{"formula": "Rb2Li2OBr2", "sg": "I4/mmm", "xc": "revTPSS", "cell volume per atom [Å^3/atom]": 25}
{"formula": "Co21In2B6", "sg": "Fm-3m", "xc": "r²SCAN", "cell volume per atom [Å^3/atom]": 10}